Calculated properties

We ran r²SCAN+rVV10 on the lutetium bismuth oxide LuBiO3 (space group Pnma) and found that its volume of the unit cell (Z = 4) is 269.4 Å³. We ran MACE-MPA-0 (machine-learned potential) on the strontium cobalt germanide Sr2CoGe (space group R3m) and found that its volume of the unit cell (hexagonal axes, Z = 3) is 365.8 Å³. We ran r²SCAN+D3(BJ)-ATM on C12H8N2Te4 (space group P-1) and found that its volume of the unit cell is 339.6 Å³ and its number of formula units Z is 1. When the iridium silicide Ir2Si (space group Fm-3m) is calculated with LDA, the volume of the unit cell (Z = 4) is 172.2 Å³ and the volume per atom is 14.35 Å³. We ran BEEF-vdW on Rb2NaAgTiSe4 (space group C222) and found that its volume of the unit cell (Z = 2) is 596.3 Å³. When InGa2AlSb4 (space group R3m) is calculated with PBE, the volume of the unit cell (hexagonal axes, 24 atoms) is 760.3 Å³ and the volume per atom is 31.68 Å³. When BaNiIrP2 (space group I-4m2) is calculated with r2SCAN, the volume of the unit cell (10 atoms) is 193.1 Å³ and the volume per atom is 19.31 Å³. We ran r²SCAN+U+rVV10 on CoI2F2 (space group Cmmm) and found that its volume of the unit cell is 217.4 Å³ and its number of formula units Z is 2. We ran LDA on Cu2GaAlO4 (space group P2/m) and found that its volume of the unit cell is 81.46 Å³, its number of formula units Z is 1 and its volume per atom is 10.18 Å³. We ran r2SCAN on the calcium platinum oxide Ca2PtO4 (space group I4/mmm) and found that its volume of the unit cell is 181.0 Å³ and its number of formula units Z is 2. When the beryllium copper telluride BeCu3Te4 (space group P-43m) is calculated with PBEsol, the volume of the unit cell is 188.9 Å³ and the number of formula units Z is 1. We ran PET-MAD-S 1.6 (machine-learned potential) on ordered Si1.5Ge1.5N4 (space group Pm) and found that its volume of the unit cell is 158.3 Å³ and its number of atoms in the cell is 14.